DFT results

NiAgBi4 in P4/mmm / LDA / theoretical band gap 0.00 eV
HfRh2Cu in P4/mmm / mBEEF / density of states within about 0.2 eV of the Fermi level 0.824 states/eV per atom / mean Fermi velocity 2.975 10⁵ m/s
TiRu4Ge3 in Pmmm / PET-MAD-S 1.6 (machine-learned potential) / volume 13.8 Å³ per atom
Co6GeSi(113) slab in P4/mmm / r²SCAN / surface energy 2.06 J/m²
Rb3AsF6 in R3 / r²SCAN / energy above hull 61 meV/atom / cohesive energy 3.70 eV/atom / density 3.77 g/cm³
Ga2NP in R3m, -3% biaxial strain in the (0001) plane / LDA / energy relative to the unstrained cell 21.92 meV/atom / mean in-plane stress, positive in tension -7.966 GPa
LiZnPO4 in Pna2_1, for T = 300 K / r²SCAN / frequency below which heat is carried in 100 nm grains (50%) 65 cm-1 / frequency below which heat is carried in 100 nm grains (90%) 107 cm-1
Ta6Cd3Ag in Amm2 / r²SCAN+SOC / volume 18.6 Å³ per atom